r2SCAN run on CePaCo2P2 (space group P-3m1) finished: mean Bader charge (Ce) = 1.52 e, mean Bader charge (Pa) = 1.62 e, mean Bader charge (Co) = -0.40 e, mean Bader charge (P) = -1.17 e
PBEsol run on cubic Laves phase ScNi2, pressure: 2.5 GPa finished: calculated band gap = 0.0 eV
r2SCAN+rVV10 run on MnPS3 (001) covered by CaPtF6 (01-12) finished: work of separation = 0.188 J/m², shortest distance across = 2.82 Å, interface dipole = 0.109 eV
r2SCAN run on CaTi2Ir3 (space group P4/mmm) finished: interband ε2 (3 eV) = 23, interband ε2 (5 eV) = 10